compound  space group  system  functional  remark  result
LaAu2ZnAl2  C2/m  cadmium on the gold site (CdAu), sublattice concentration 1/8  GAM  doubtful: it includes the strain energy of another functional's geometry  ΔE_sub 0.91 eV
Y2Mn2O3S2  I-4m2  -  HSE06  -  theoretical lowest direct bandgap 3.72 eV
Zr4FeCu3  P4/mmm  -  r²SCAN  -  shear elastic modulus 37.0 GPa; E-modulus 101 GPa; transverse contraction ratio 0.36; D_calc 7.39 g/cm³; K 123 GPa; universal anisotropic index 0.04
Al2NO  R-3m  -  r²SCAN  -  V/N 9.4 Å³ per atom
Cr3Mo3Si2  R-3  at 2.5 GPa  MS2  -  near-Fermi-level density of states (DOS, window half-width ≈ 0.4 eV) 0.590 states/eV per atom
Ba2FeO4  Pnma  -  r²SCAN+U shifted to the HSE06 gap  -  theoretical blueshift of the absorption onset from the bandgap 0.03 eV; direct absorption edge (α = 10 μm⁻¹) 2.53 eV; linear absorption coefficient (direct transitions, 589 nm) 0.00 per μm; theoretical maximum power conversion efficiency of a 0.5 μm thick solar cell from direct absorption 10.9 %
SrNi2Si2  Cmcm  -  r²SCAN  -  shear elastic modulus 46.2 GPa; E-modulus 114 GPa; transverse contraction ratio 0.23; D_calc 4.82 g/cm³; K 63.8 GPa; universal anisotropic index 2.2
interface between a-Zr0.7Zn0.3O1.24N0.31 and 4H-SiC  -  -  r²SCAN  a learned potential made the glass  mass density of the insulator 5.398 g/cm³; high-frequency dielectric constant of the insulator 5.049